First-principles data

Task: estimate the r2SCAN+rVV10 shifted to the HSE06 gap result for K₃TlTh₂S₆ (space group C2/m).
Answer: refractive index at long wavelengths 2.25, electronic permittivity 5.08, refractive index at 589 nm 2.40, birefringence at long wavelengths 0.187, birefringence at 589 nm 0.263 and onset of direct absorption at 1 per μm 3.01 eV

Task: estimate the r2SCAN+D3(BJ) result for V₅Se₂ (space group I4/mmm).
Answer: volume 15.1 Å³/atom